Calculated properties

Q: What does LDA (VWN) give for cubic TiNbCr4 (F-43m)?
A: The electronic DOS in a window of about ±0.2 eV centered on the Fermi energy is 0.703 states/eV per atom.

Task: estimate the PBEsol result for orthorhombic Ta2Co3NiSi4 (C222).
Answer: net magnetization 0.03 Bohr magnetons per atom

Task: estimate the r²SCAN result for tetragonal La3Cu2O4Se2 (I4/mmm).
Answer: atomic volume 18.3 A^3/atom

Q: What does r2SCAN+rVV10 and r2SCAN give for monoclinic Ca3P2 (calcium phosphide) (C2/m)?
A: The dimensionless Fröhlich hole–phonon coupling constant is 2.79, the polaron binding energy Ep (holes) is 94 meV and the average LO phonon energy is 30 meV.

Q: What does PBEsol give for tetragonal MgTl2SiTe4 (I-42m)?
A: The formation energy is -0.36 eV per atom.

Q: What does r2SCAN+U give for cubic K3MoF6 (potassium hexafluoromolybdate(III)) (Fm-3m)?
A: The local magnetic moment on Mo is 1.73 μB and the local magnetic moment on F is 0.03 μB.

Task: estimate the r²SCAN result for tetragonal Y2MgAg2 (P4/mbm).
Answer: second-order elastic constant C11 80.2 GPa, second-order elastic constant C12 57.3 GPa, second-order elastic constant C13 56.3 GPa, second-order elastic constant C33 76.3 GPa, second-order elastic constant C44 12.5 GPa and second-order elastic constant C66 21.0 GPa

Q: What does SevenNet-l3i5 (machine-learned potential) give for MgLa2 (Cmcm) (+1% biaxial strain in the (001) plane, other dimensions held)?
A: The elastic strain energy is 1.714 meV atom⁻¹ and the average of the two in-plane principal stresses (tension taken as positive) is 0.813 GPa.